Compound & Symmetry & Functional & Result \\
\hline
GdAsO4 & I41/a & MACE-MPA-0+D3(BJ) (machine-learned potential) & unit cell volume 293.4 Å³; number of atoms in the cell 24 \\
intermetallic VCr2Rh9 & P-3m1, no. 164 & PET-OMat-S (machine-learned potential) & unit cell volume (12 atoms) 163.6 Å³ \\
Ti4AgSiN2 & P-6m2 & HSE12s+SOC & unit cell volume (Z = 1) 101.6 Å³ \\
yttrium zirconium nitride YZr3N4 & R-3m, no. 166 & DFT-r2SCAN & unit cell volume (hexagonal axes, Z = 3) 302.2 Å³; volume per atom 12.59 Å³ \\